Computed values

r2SCAN meta-GGA run on YAgIn (No. 187) finished: position of the reflectivity dip = 460 nm, dip reflectance = 37 %
r2SCAN meta-GGA run on NbPd2Cu (No. 139) finished: interband imaginary permittivity ε″ at 3 eV = 23, interband imaginary permittivity ε″ at 5 eV = 8.0